With r²SCAN+rVV10, we obtain for YPSe2S2 (P-1) a unit-cell volume of 310.2 Å³ and a number of formula units Z of 2. Calculations on ErCl3 (No. 12) with B3LYP (remark: it relaxed far from the starting structure) yield a unit-cell volume (Z = 4) of 719.5 Å³. With GFN1-xTB (tight binding), we obtain for ordered Sn0.1Ge0.1Si0.8 (No. 160) a unit-cell volume (hexagonal axes) of 690.9 Å³, a number of atoms in the cell of 30 and a volume per atom of 23.03 Å³. Calculations on Ca3Ga2Ge4O14 (No. 150) with r²SCAN yield a unit-cell volume (23 atoms) of 279.2 Å³. With SevenNet-0 (machine-learned potential), we obtain for MgLaAgSiGe (C2221) a unit-cell volume of 421.2 Å³ and a number of formula units Z of 4. Calculations on Tl2SBr6 (Fm-3m) with optPBE-vdW yield a unit-cell volume (Z = 4) of 1129 Å³. With GGA-PBEsol, we obtain for FeSi-type RuSi (No. 198) a unit-cell volume of 103.7 Å³ and a number of atoms in the cell of 8. With r²SCANh, we obtain for K3Sb2(NO3)2F7 (C2/m) a unit-cell volume (40 atoms) of 597.6 Å³. With EAM (force field), we obtain for CoNiCu2 (No. 47) a unit-cell volume of 45.54 Å³ and a number of atoms in the cell of 4. Calculations on Ga2Al2AsSb3 (No. 5) with TM (remark: doubtful: the cell isn't fully relaxed) yield a unit-cell volume of 432.2 Å³ and a number of formula units Z of 2. Calculations on IrSeI (No. 62) with rev-vdW-DF2 yield a unit-cell volume (Z = 4) of 284.8 Å³. With r²SCAN+D4, we obtain for Na3AsS4 (No. 217) a unit-cell volume of 341.6 Å³ and a number of atoms in the cell of 16. Calculations on ordered Hg0.5Zn0.5Se0.5Te0.5 (No. 115) with Stillinger-Weber (force field) yield a unit-cell volume (8 atoms) of 223.6 Å³. Calculations on defect chalcopyrite CdGa2Te4 with MACE-MPA-0 (machine-learned potential) yield a unit-cell volume of 473.6 Å³, a number of formula units Z of 2 and a volume per atom of 33.83 Å³. With LDA, we obtain for Ti4PdInC2 (P-6m2) a unit-cell volume (8 atoms) of 106.9 Å³. Calculations on Na2PdP (R3m) with r²SCAN yield a unit-cell volume (hexagonal axes, Z = 3) of 230.3 Å³. With HSE, we obtain for ordered CsSn2.5Si1.5B8N8F12 (No. 1) a unit-cell volume (66 atoms) of 1053 Å³. Calculations on cubic Na3Sb with LDA yield a unit-cell volume of 389.2 Å³ and a number of atoms in the cell of 16. Calculations on rutile VO2 (P42/mnm) with r²SCAN yield a unit-cell volume of 58.32 Å³ and a number of formula units Z of 2. With MACE-MPA-0 (machine-learned potential), we obtain for Ta2MnRu3 (No. 123) a unit-cell volume of 91.81 Å³ and a number of formula units Z of 1. With GGA-PBEsol, we obtain for MgLa2TaO6 (R-3) a unit-cell volume (hexagonal axes, Z = 3) of 375.3 Å³. With CHGNet 0.3.0 (machine-learned potential), we obtain for BaFeNiP2O8 (R3) a unit-cell volume (hexagonal axes) of 498.5 Å³ and a number of formula units Z of 3. With optB88-vdW, we obtain for NaVSi2O6 (C2/c) a unit-cell volume of 431.6 Å³, a number of formula units Z of 4 and a volume per atom of 10.79 Å³. Calculations on C54 TiSi2 (Fddd) with PET-MAD-S 1.6 (machine-learned potential) yield a unit-cell volume of 332.5 Å³ and a number of atoms in the cell of 24.